When the orthorhombic GdAlO₃(100)/half-Heusler NbFeSb(110) interface is calculated with r²SCAN+rVV10 with HSE06 band edges (remark: 4f levels left out), the valence-band edge of GdAlO₃ above that of NbFeSb is -3.43 eV and the conduction-band edge of GdAlO₃ above that of NbFeSb is 2.15 eV. We ran r²SCAN+rVV10 with HSE06 band edges on the trigonal BaMg₂Bi₂(0001)/t-ZrO₂(001) interface and found that its valence-band edge of BaMg₂Bi₂ above that of ZrO₂ is 5.18 eV and its conduction-band edge of BaMg₂Bi₂ above that of ZrO₂ is 0.06 eV. We ran r²SCAN+rVV10 with HSE06 band edges on the cubic SrSe(100)/cubic CaTe(100) interface and found that its valence-band edge of SrSe above that of CaTe is -1.20 eV and its conduction-band edge of SrSe above that of CaTe is -0.280 eV. We ran r²SCAN+rVV10 with HSE06 band edges on the zircon-type HfSiO₄(110)/tetragonal PbClF(001) interface and found that its valence-band edge of HfSiO₄ above that of PbClF is -1.42 eV. We ran r²SCAN+rVV10 with HSE06 band edges on the anosovite-type Ta₃N₅(001)/orthorhombic Sr₂Si(001) interface and found that its valence-band edge of Ta₃N₅ above that of Sr₂Si is -2.08 eV and its conduction-band edge of Ta₃N₅ above that of Sr₂Si is -0.63 eV. When the tetragonal ZnSnAs₂(110)/tetragonal ZnGeAs₂(110) interface is calculated with r²SCAN+rVV10 with dielectric-dependent hybrid r²SCAN band edges (remark: not checked against measurements), the valence-band edge of ZnSnAs₂ above that of ZnGeAs₂ is 0.02 eV and the conduction-band edge of ZnSnAs₂ above that of ZnGeAs₂ is -0.33 eV. When the tetragonal CdSnP₂(101)/tetragonal CdSnAs₂(101) interface, coincidence cell 3 is calculated with r²SCAN+rVV10 with HSE06 band edges (remark: not checked against measurements), the valence-band edge of CdSnP₂ above that of CdSnAs₂ is -0.46 eV and the conduction-band edge of CdSnP₂ above that of CdSnAs₂ is 0.54 eV. When P4/nmm LaOF(101) on P-6m2 InSe(0001) is calculated with r²SCAN+rVV10 with HSE06 band edges, the valence-band edge of LaOF above that of InSe is -0.97 eV and the conduction-band edge of LaOF above that of InSe is 4.32 eV. We ran r²SCAN+rVV10 with dielectric-dependent hybrid r²SCAN band edges on the tetragonal AlGaAs₂(112) [zincblende (110)]/tetragonal ZnSiAs₂(110) interface, coincidence cell 3 (remark: not checked against measurements) and found that its valence-band edge of AlGaAs₂ above that of ZnSiAs₂ is -0.15 eV and its conduction-band edge of AlGaAs₂ above that of ZnSiAs₂ is -0.07 eV. When Aea2 Si2CN4(100) on Fm-3m BaS(100) is calculated with r²SCAN+rVV10 with HSE06 band edges, the valence-band edge of Si₂CN₄ above that of BaS is -1.18 eV and the conduction-band edge of Si₂CN₄ above that of BaS is 1.53 eV. When the cubic Rb₃AuO(110)/cubic SrTiO₃(110) interface is calculated with r²SCAN+rVV10 with HSE06 band edges, the valence-band edge of Rb₃AuO above that of SrTiO₃ is 2.64 eV and the conduction-band edge of Rb₃AuO above that of SrTiO₃ is 0.277 eV. When the rhombohedral GeTe(112̄0)/cubic Y₂O₃(110) interface is calculated with r²SCAN+rVV10 with HSE06 band edges, the valence-band edge of GeTe above that of Y₂O₃ is 3.31 eV and the conduction-band edge of GeTe above that of Y₂O₃ is -1.66 eV. When the monoclinic LuTaO₄(111̄)/wolframite-type InNbO₄(111̄) interface is calculated with r²SCAN+rVV10 with HSE06 band edges, the valence-band edge of LuTaO₄ above that of InNbO₄ is 0.13 eV and the conduction-band edge of LuTaO₄ above that of InNbO₄ is 0.97 eV. We ran r²SCAN+rVV10 with HSE06 band edges on the cubic ZnGa₂O₄(111)/rhombohedral Tl₂O(0001) interface and found that its valence-band edge of ZnGa₂O₄ above that of Tl₂O is -1.59 eV and its conduction-band edge of ZnGa₂O₄ above that of Tl₂O is 1.87 eV. We ran r²SCAN+rVV10 with HSE06 band edges on the tetragonal NbO₂(100)/hexagonal Al₅C₃N(0001) interface and found that its valence-band edge of NbO₂ above that of Al₅C₃N is -0.52 eV and its conduction-band edge of NbO₂ above that of Al₅C₃N is -1.30 eV. When P42/mnm NiF2(101) on Pnma GeSe(100) is calculated with r²SCAN+rVV10 with HSE06 band edges, the valence-band edge of NiF₂ above that of GeSe is -3.50 eV and the conduction-band edge of NiF₂ above that of GeSe is 1.15 eV. We ran r²SCAN+rVV10 with dielectric-dependent hybrid r²SCAN band edges on I-42d CuInTe2(110) on P-4m2 InGaSb2(100) [zincblende (110)] (remark: not checked against measurements) and found that its valence-band edge of CuInTe₂ above that of InGaSb₂ is -0.31 eV and its conduction-band edge of CuInTe₂ above that of InGaSb₂ is 0.41 eV. When the rhombohedral Ba₃W₂O₉(112̄3)/orthorhombic Na₂PtO₂(001) interface is calculated with r²SCAN+rVV10 with HSE06 band edges, the valence-band edge of Ba₃W₂O₉ above that of Na₂PtO₂ is -2.86 eV and the conduction-band edge of Ba₃W₂O₉ above that of Na₂PtO₂ is -1.13 eV. When the cubic SrS(100)/cubic InAs(110) interface, coincidence cell 2 is calculated with r²SCAN+rVV10 with HSE06 band edges, the valence-band edge of SrS above that of InAs is -1.10 eV and the conduction-band edge of SrS above that of InAs is 2.03 eV. When I-42m Cu2CdGeSe4(001) on P4mm PbTiO3(100) is calculated with r²SCAN+rVV10 with HSE06 band edges, the valence-band edge of Cu₂CdGeSe₄ above that of PbTiO₃ is 0.83 eV and the conduction-band edge of Cu₂CdGeSe₄ above that of PbTiO₃ is -1.20 eV. When the chalcopyrite-type ZnSnSb₂(110)/B3 AlSb(110) interface is calculated with HSE06 (remark: not checked against measurements), the valence-band edge of ZnSnSb₂ above that of AlSb is 0.49 eV and the conduction-band edge of ZnSnSb₂ above that of AlSb is -0.71 eV. When Fm-3m CaSe(100) on P63/mmc MoSe2(0001) is calculated with r²SCAN+rVV10 with HSE06 band edges, the valence-band edge of CaSe above that of MoSe₂ is 0.242 eV and the conduction-band edge of CaSe above that of MoSe₂ is 1.69 eV. We ran r²SCAN+rVV10 with HSE06 band edges on the hexagonal SrP(101̄0)/tetragonal Rb₂HgO₂(001) interface and found that its valence-band edge of SrP above that of Rb₂HgO₂ is 3.07 eV and its conduction-band edge of SrP above that of Rb₂HgO₂ is 0.81 eV. When the B1 MgO(100)/trigonal BaZnO₂(101̄2) interface, coincidence cell 2 is calculated with r²SCAN+rVV10 with HSE06 band edges, the valence-band edge of MgO above that of BaZnO₂ is -0.371 eV and the conduction-band edge of MgO above that of BaZnO₂ is 2.34 eV. We ran r²SCAN+rVV10 with HSE06 band edges on the tetragonal Sr₃Ti₂O₇(001)/hexagonal Al₅C₃N(0001) interface and found that its valence-band edge of Sr₃Ti₂O₇ above that of Al₅C₃N is -2.36 eV and its conduction-band edge of Sr₃Ti₂O₇ above that of Al₅C₃N is -1.21 eV. We ran r²SCAN+rVV10 with HSE06 band edges on the orthorhombic Sb₂Se₃(100)/cubic PbS(100) interface and found that its valence-band edge of Sb₂Se₃ above that of PbS is -1.03 eV. We ran r²SCAN+rVV10 with HSE06 band edges on the hexagonal K₃P(0001)/NaCl-type KI(110) interface and found that its valence-band edge of K₃P above that of KI is 3.43 eV and its conduction-band edge of K₃P above that of KI is -0.404 eV. When P63/mmc InGaO3(0001) on P42/mnm MgF2(101) is calculated with r²SCAN+rVV10 with HSE06 band edges, the valence-band edge of InGaO₃ above that of MgF₂ is 2.46 eV and the conduction-band edge of InGaO₃ above that of MgF₂ is -3.87 eV. When Fm-3m PbSe(110) on P3221 SiO2(01-11) is calculated with r²SCAN+rVV10 with HSE06 band edges, the valence-band edge of PbSe above that of SiO₂ is 3.65 eV. We ran r²SCAN+rVV10 with HSE06 band edges on the cubic MgAl₂O₄(100)/cubic RbMnF₃(100) interface and found that its valence-band edge of MgAl₂O₄ above that of RbMnF₃ is -0.561 eV and its conduction-band edge of MgAl₂O₄ above that of RbMnF₃ is 1.22 eV. When Ibam SiSe2(100) on P63/mmc MoS2(0001) is calculated with r²SCAN+rVV10 with HSE06 band edges, the valence-band edge of SiSe₂ above that of MoS₂ is -0.579 eV and the conduction-band edge of SiSe₂ above that of MoS₂ is 0.631 eV. When the orthorhombic NiFe₂O₄(100) [spinel (110)]/cubic InP(110) interface is calculated with r²SCAN+rVV10 with HSE06 band edges, the valence-band edge of NiFe₂O₄ above that of InP is -0.748 eV and the conduction-band edge of NiFe₂O₄ above that of InP is 0.384 eV.